DFT results

Calculations on Hf3Ti3In2 (space group C222) with DFT-HSE06 yield a cell volume of 320.6 Å³ and a number of formula units Z of 2.